DFT (r2SCAN) gives trigonal AgMgAlF6(0001) surface [P-31c] (terminated by half a plane of Ag over 3 F, from the bulk band edges) a valence band maximum below the vacuum level of 5.68 eV.
MACE-MPA-0 (machine-learned potential) predicts that Cd2V2O7 [C2/m] has a shear modulus (VRH average) of 26.69 GPa, an E_Hill of 72.16 GPa, a Poisson's ratio (Voigt–Reuss–Hill average) of 0.351, an aggregate compressional wave velocity VP of 5.132 km/s, a transverse sound velocity vt of the polycrystalline aggregate of 2.456 km/s and a θD from elastic constants of 333.7 K.
DFT (r2SCAN) gives orthorhombic Ti3GeO8 [C222] a modulus of rigidity (G) of 68.6 GPa, a Young's modulus E of 185 GPa, a Poisson's coefficient ν of 0.35, a ρ of 4.26 g/cc, an incompressibility K of 196 GPa and a universal anisotropy index A^U of 0.43.
r2SCAN+U+rVV10 predicts that monoclinic RbPuTiCl6 [C2/c] has a dNN(Ti–Cl) of 2.54 Å, a dNN(Pu–Cl) of 2.72 Å and a dNN(Rb–Cl) of 3.22 Å.
DFT (r2SCAN) predicts that Al 2p core electrons in cubic In3AlAs4 [P-43m] (reference: aluminium, in space group 225) has a binding energy EB (E_VBM = 0) of 72.94 eV, a binding energy shift ΔEB of 0.24 eV, an initial-state CLS of -0.31 eV and a final-state contribution to the core-level shift of 0.55 eV.
PET-OMAD-S (machine-learned potential) predicts that monoclinic InGaAsSb [Cc] has a mean atomic volume of 28.2 Å³/atom.
DFT (r2SCAN) gives monoclinic La3RhZn [C2/m] a perceptual lightness L* of 81, an a* (CIELAB colour) of -1, a b* (CIELAB color) of 6 and a chroma (C*ab) of 6.
HISS predicts that tetragonal W5Cr [P4/mmm] has a computed band gap of 0.00 eV.
DFT-PBEsol gives rhombohedral Na2SnGeCl6 [R3] a total (electronic + ionic) dielectric constant of 10.7.
r2SCAN+rVV10 predicts that orthorhombic GaRhO3 [Cmc21] has an electron effective mass m* (in-plane) of 3.1 m_e, a me* (DOS) of 8.7 m_e, an effective DOS Nc (T = 300 K) of 6.4e+20 cm^-3, an E_CB2 − E_CB1 of 0.00 eV, a hole eff. mass of 2.4 m_e and a hole effective mass parallel to the layers of 1.6 m_e.
DFT (r2SCAN) predicts that AgAu6Zn2 [C2/m] has a reflectivity for light of wavelength 450 nm of 50 %, a reflectivity for light of wavelength 550 nm of 76 %, a reflectivity for light of wavelength 633 nm of 88 % and a reflectivity for light of wavelength 650 nm of 89 %.
DFT (r2SCAN) gives tetragonal VAgAu2 [P4/mmm] a largest sphere-integrated spin magnetisation of 2.04 Bohr magnetons.
DFT-PBEsol predicts that Li3Tl [Fm-3m] has a lowest zone-center optical phonon frequency (negative if imaginary) of 186.9 cm⁻¹.
DFT (r2SCAN) gives the (101) surface of LaFeGe3 [I4mm] a γ_surf of 1.16 J/m².
r2SCAN+rVV10 with HSE06 band edges predicts that S_i in chalcostibite copper antimony disulphide has a (2−/0) CTL above the VBM of 1.03 eV and a (2−/0) CTL below the CBM of 0.59 eV.
HSE06+D3 predicts that monoclinic Hf3S2Se2Te2 [C2] has a computed band gap of 0.82 eV.
DFT (r2SCAN) gives tetragonal SmMg2H7 [P41212] a formation energy per atom of -0.40 eV/atom.
GFN1-xTB (tight binding) predicts that tetragonal NaAg4Cl5 [I4/mmm] (+0.75% uniaxial strain along [001]) has a lowest zone-center optical phonon frequency (negative if imaginary) of 12.44 cm⁻¹.
r2SCAN+rVV10 gives monoclinic Y6Sb3As2Te [C2/m] an yttrium 4d occupation number per atom of 2.0, an antimony 5s occupation number per atom of 1.5, a centre of gravity of the occupied Sb 5s states with respect to the Fermi energy of -9.53 eV, an antimony 5p occupation number per atom of 3.9, a centre of gravity of the occupied Sb 5p states with respect to the Fermi energy of -2.61 eV and an arsenic 4s occupation number per atom of 1.5.
DFT (r2SCAN) predicts that Ag2MgSnS4 [I-4] has a cV(298 K) of 0.375 J/(g K).
hybrid DFT (HSE06) predicts that Mn8O10Cl3 [P1] has a magnitude of the largest Mn magnetic moment within atomic spheres of 4.53 Bohr magnetons and a magnitude of the largest Cl magnetic moment within atomic spheres of 0.13 Bohr magnetons.
r2SCAN+U gives SrLaCoO4 [I4mm] (at 600 K) a lattice thermal conductivity (kL) of 3.7 W/(m·K), a phonon thermal conductivity of the isotopically pure crystal of 3.7 W/(m·K), a κL at 100 nm grain size of 2.9 W/(m·K), a lattice thermal diffusivity of 1.2 mm²/s, a volumetric specific heat at constant volume of 3.08 MJ/(m³ K) and a heat-capacity-weighted anharmonic linewidth (% of frequency) of 5.2.
hybrid DFT (HSE06) gives trigonal SrBi2O6 [P-31m] (+1.5% biaxial strain in the (10-10) plane) a lowest zone-center optical phonon frequency (negative if imaginary) of 89.28 cm⁻¹.
HSE06+BSE predicts that tetragonal ZnAc2O4 [I4/mmm] has an Eb (lowest direct exciton) of 0.364 eV and a n_BSE(589 nm) of 2.102.